{"formula": "InSe3", "sg": "P1, #1", "xc": "HSE06 + spin-orbit coupling", "Seebeck coefficient α at 900 K without doping [μV K⁻¹]": -447}
{"formula": "C8H6FNO", "sg": "P21", "xc": "r2SCAN+rVV10", "elastic stiffness constant C46 [GPa]": -1.4}
{"formula": "C12H8BrFO", "sg": "Cc, #9", "xc": "r2SCAN+rVV10", "hole mass 9° off [10−1] [m_0]": 3.7, "hole effective mass along the b axis [m_0]": 4.5, "hole mass 3° off [101] [m_0]": 44}
{"formula": "SrMg3(P2O7)2", "sg": "P21/c, #14", "case": "at a temperature of 300 K", "xc": "DFT-r2SCAN", "phonon thermal conductivity along the a axis [W m-1 K-1]": 3.5, "LTC along the b-axis [W m-1 K-1]": 3.1, "κ_ph ∥ c [W m-1 K-1]": 3.8}